DFT results

Crystal & Symmetry & Case & Theory & Remark & Result \\
\hline
PdLa$_2$Ge & P2$_1$/m & - & r2SCAN & - & shear modulus G 23.7 GPa; Young's modulus E 63.3 GPa; Poisson coefficient 0.34; ρ$_{calc}$ 7.02 g/cm^3; bulk modulus B 62.9 GPa; universal anisotropy 0.66 \\
ordered Cd$_{0.875}$Zn$_{0.125}$Te & F$\bar{4}$3m & holes & r²SCAN + SOC & The undoped crystal's own electrons and holes change the coefficient by 10 μV/K or more up to 10¹⁸ per cm³ at 900 K, and the second set's often at heavier doping and lower temperature too. Those values hang on the gap, and on giving electrons and holes the same relaxation time. r2SCAN usually makes a gap too narrow. HSE06 gives these bands a gap of 1.32 eV & thermopower S with 1e+18 carriers/cm³ at 600 K 567 μV/K; thermopower S with 1e+19 carriers/cm³ at 600 K 370 μV/K; thermopower S with 1e+20 carriers/cm³ at 600 K 184 μV/K; thermopower S with 1e+21 carriers/cm³ at 600 K 57 μV/K \\
PdCaSr & P2$_1$/c & - & r2SCAN & - & single-crystal elastic constant C46 -0.6 GPa \\
Ag2ZnGeS4 & Pc & - & r2SCAN & - & lowest zone-center optical phonon frequency (negative if imaginary) 34.34 cm^-1; mean high-frequency relative permittivity 6.318; mean long-wavelength refractive index 2.514 \\
Hg3UTe2Br6 & C2/m & - & r²SCAN+U & - & energy above the convex hull 32 meV atom⁻¹; ρ$_{calc}$ 6.10 g/cm^3 \\
wolframite-type InVO4 & P2/c & Cl on O's site, site 4g at 0.25 0.12 0.61, in the growth that favours it most & r²SCAN with HSE06 band edges & further charges may be stable & defect formation energy at the valence band maximum (q = 0) 2.03 eV \\
Rb4PbPa3O12 & Im-3m & - & r2SCAN & - & principal component of the electric field gradient at the rubidium site -1.13 ×10²¹ V/m²; asymmetry parameter η of the Rb EFG tensor 0.00; size of the Rb NMR quadrupolar coupling C$_Q$ 3.65 MHz; Rb NQR frequency ν$_{NQR}$ (highest line) 1.83 MHz; principal component of the electric field gradient at the lead site 0.00 ×10²¹ V/m² \\
TiAl2Ge & I4/mmm & - & r2SCAN & - & Ge 4p PDOS per atom integrated over occupied states 2.8; centre of gravity of the occupied Ge 4p states with respect to the Fermi energy -4.32 eV \\